First-principles data

Q: What does r2SCAN give for BNi4Zr in P6/mmm, no. 191?
A: The shear modulus is 96.1 GPa, the Young's modulus is 250 GPa, the Poisson ratio is 0.30, the density is 8.13 g/cm³, the hydrostatic bulk modulus is 211 GPa and the universal anisotropy index is 0.11.

Task: estimate the r²SCAN+rVV10 result for B2Se7Tl2 in C2/c, no. 15.
Answer: shear modulus 9.0 GPa, Young's modulus 24.0 GPa, Poisson ratio 0.34, density 5.82 g/cm³, hydrostatic bulk modulus 22.2 GPa and universal anisotropy index 4.4

Task: estimate the r²SCAN+U result for Cs4AgNi2AuO8 in Cm.
Answer: shear modulus 12 GPa and Young's modulus 33 GPa

Q: What does r2SCAN give for Cs4NiPtAs4 in Amm2?
A: The shear modulus is 9 GPa and the Young's modulus is 25 GPa.